Simulation summary

Cu3 S3 Sr1 (space group R-3, No. 148) was studied in DFT-HSE06, where its theoretical energy gap equals 0.00 eV.

Within r2SCAN+rVV10, Sr(OH)I·4H2O (space group P-1) is found to have a theoretical energy gap of 3.92 eV.

Within r2SCAN+rVV10, Ga2 Na2 Se3 Te1 (space group C2, No. 5) is found to have a theoretical energy gap of 2.28 eV.

Be1 La3 S7 Ti1 (space group P6_3, No. 173) was studied in DFT-HSE06, where its theoretical energy gap equals 1.63 eV.

Ge4 Mn1 Se5 (space group I4, No. 79) was studied in DFT-HSE06 (remark: not the ground state), where its theoretical energy gap equals 0.61 eV.

Within DFT-PBEsol, Mg2Pd4Sn3 (space group C2/m) is found to have a theoretical energy gap of 0.00 eV.

Within GW (G0W0@r2SCAN), Bi1 Ge1 Te3 (space group P-31m, No. 162) is found to have a theoretical energy gap of 0.81 eV.

Within HSEsol+SOC, the (110) surface of TaNi2Al (space group Fm-3m) (6.3 Å film) is found to have a theoretical energy gap of 0.00 eV. Experiment gives bulk TaNi2Al (Heusler, Fm-3m) a band gap of 0 eV (a metal, no gap).

Within DFT-HSE06, Ag1 Cr1 Se3 Sn1 (space group Cmcm, No. 63) is found to have a theoretical energy gap of 0.99 eV.

O6 Pa1 Rb2 Ta1 (space group P4mm, No. 99) was studied in DFT-HSE06, where its theoretical energy gap equals 4.83 eV.

Se4 Te2 Ti1 W2 (space group P3m1, No. 156) was studied in DFT-HSE06, where its theoretical energy gap equals 0.00 eV.

Within PBEsol+DMFT, Cu1 Mg7 O8 (space group R-3m, No. 166) (5 GPa) is found to have a theoretical energy gap of 4.64 eV.